Simulation summary

tetragonal Al2 Ni4 Sc1 Ti1 (space group P4/mmm, no. 123), indium at the aluminum position (In_Al) (14-fold site), 1 in 8 | PBEsol | substitution energy E_sub 0.6 eV
NbB2 (space group P-3m1), W substituting for Nb, 1 in 18 | PBEsol | substitution energy E_sub 1.9 eV
orthorhombic Al2 Cu1 Ir1 (space group Cmme, no. 67), lead at the iridium position (Pb_Ir), 1 in 8 | PET-OMat-S (machine-learned potential) | substitution energy E_sub 5.8 eV
Ta2CuS4 (space group P3m1), C substituting for S (site 4 of 4), 1 in 16 | PET-MAD-S 1.6 (machine-learned potential) (remark: doubtful: it includes the strain energy of another functional's geometry) | substitution energy E_sub 3.3 eV
hexagonal C1 Hf1 Ru1 W1 (space group P6̄m2, no. 187), rhenium at the tungsten position (Re_W), 1 in 8 | SevenNet-l3i5 (machine-learned potential) | substitution energy E_sub 0.4 eV
Cd3HgZn2S6 (space group P3m1), In substituting for Cd (site 1 of 3), 1 in 12 | r²SCAN | substitution energy E_sub 1.0 eV
åkermanite-type Sr₂CuSi₂O₇, lithium at the copper position (Li_Cu), 1 in 4 | r²SCAN | substitution energy E_sub -1.8 eV
monoclinic Ba1 O6 W2 (space group C2/m, no. 12), cesium at the barium position (Cs_Ba), 1 in 4 | HSE06 (remark: doubtful: it includes the strain energy of another functional's geometry) | substitution energy E_sub 5.2 eV
Y2Cu4SnGe3 (space group C222), Pt substituting for Cu (site 3 of 3), 1 in 12 | HSE06 | substitution energy E_sub -1.3 eV
cubic Ag4 Pd1 Sr1 (space group F4̄3m, no. 216), lanthanum at the strontium position (La_Sr), 1 in 4 | MACE-MPA-0 (machine-learned potential) | substitution energy E_sub -0.8 eV
tetragonal Cd3 Sn1 Te4 (space group I4̄2m, no. 121), aluminum at the tin position (Al_Sn), 1 in 4 | r²SCAN | substitution energy E_sub -0.2 eV
wadsleyite (Mg2SiO4) (space group Imma), Cd substituting for Si, 1 in 8 | r²SCAN | substitution energy E_sub 9.6 eV
orthorhombic In1 N2 Zr4 (space group Cmcm, no. 63), cadmium at the indium position (Cd_In), 1 in 4 | r²SCAN | substitution energy E_sub 0.5 eV